Simulation summary

Within r2SCAN, MgVPd<sub>4</sub> in P4/mmm is found to have a formation energy relative to the convex hull of 70 meV/atom, a cohesive energy E<sub>c</sub> of 4.18 eV/atom, a DOS at E<sub>F</sub> of 0.72 per eV per atom, a band-structure Sommerfeld coefficient γ<sub>band</sub> of 10.20 mJ/(mol K²) and a volumetric mass density of 9.28 g/cm^3. Within r2SCAN, CaLaIrGa in Amm2 is found to have a formation energy relative to the convex hull of 24 meV/atom, a cohesive energy E<sub>c</sub> of 4.66 eV/atom, a DOS at E<sub>F</sub> of 0.62 per eV per atom, a band-structure Sommerfeld coefficient γ<sub>band</sub> of 5.88 mJ/(mol K²), a volumetric mass density of 7.36 g/cm^3 and a ΔH<sub>f</sub> (incl. SOC) of -0.648 eV/atom.